According to DFT-r2SCAN, Ga4SiO8 (C2/m) has a density of 5.32 g/cm³, an energy above competing phases of 65 meV/atom and a cohesive energy of 5.22 eV/atom.
According to DFT-r2SCAN, In4P2NSb (P3m1) has a formation energy of -0.06 eV/atom.
At the DFT-r2SCAN level, OsTlKF6 (C2) shows a mean electron effective mass of 21.00 m_e.
According to DFT-r2SCAN, Al2CrMoB2 (Amm2) has a field gradient Vzz (Mo) of 1.85 ×10²¹ V/m², a field gradient's asymmetry (Mo) of 0.99, a quadrupole coupling size (Mo) of 0.983 MHz, a highest NQR line (Mo) of 0.260 MHz, a field gradient Vzz (Cr) of -2.02 ×10²¹ V/m² and a field gradient's asymmetry (Cr) of 0.04.
According to r2SCANh, Pd2TiO6 (Cmmm) has a computed band gap of 0.51 eV.
At the r2SCAN+rVV10 level, Cs2Dy2US6 (C2/m) (remark: 4f levels left out) shows an energy above hull of 0.0 meV/atom, a density of 4.96 g/cm³, a net moment without 4f moments of 0.00 μB per formula unit and a formation energy with spin-orbit coupling of -2.070 eV/atom.
At the DFT-r2SCAN level, La12Cu5Ga (Immm) shows a computed band gap of 0.00 eV.
According to r2SCAN shifted to the HSE06 gap, zirconium oxide (Pnma) has a refractive index at 589 nm (along a) of 2.14, a refractive index at 589 nm (along b) of 2.22 and a refractive index at 589 nm (along c) of 2.20. In experiments on ZrO2 (cubic, Fm-3m), the refractive index is 2.16. In experiments on ZrO2 (phase not stated), the refractive index is 2.2 (average index).
At the r2SCAN+rVV10 level, RbHoSe2 (R-3m) shows a bulk over shear modulus of 1.60, a longitudinal sound speed of 3.71 km/s, a transverse sound speed of 2.17 km/s, a mean sound speed of 2.40 km/s, a Debye temperature of 231 K and a minimum lattice thermal conductivity of 0.47 W/(m K).
At the DFT-r2SCAN level, amorphous W72Y15N13 (remark: a learned potential made the glass; the alloy has partly unmixed; not converged) shows a thermopower at 300 K of -1.8 μV/K.
At the optB86b-vdW level, Fr2AsOCl3F2 (Cm) (remark: doubtful: it includes the strain energy of another functional's geometry) shows a formation energy of -1.78 eV/atom.
According to DFT-r2SCAN, Y3MgAg2 (P4/mmm) has a mean Bader charge (Y) of 1.41 e, a mean Bader charge (Mg) of -0.71 e and a mean Bader charge (Ag) of -1.76 e.
According to DFT-r2SCAN, the (10-12) face of benitoite-type BaSi4O9 has a surface energy of 1.22 J/m2.
According to r2SCAN+rVV10, Y2Se2S (C2/m) has a mean electron effective mass of 0.74 m_e.
At the DFT-r2SCAN level, Cr2LaC2 (I4/mmm) shows a quadrupole coupling size (Cr) of 10.7 MHz, a highest NQR line (Cr) of 5.37 MHz, a field gradient Vzz (C) of 1.15 ×10²¹ V/m² and a field gradient's asymmetry (C) of 0.00.
At the DFT-r2SCAN level, PtCo2Y3 (P4/mmm) shows a mean interband ε2 from 800 to 2500 nm of 13.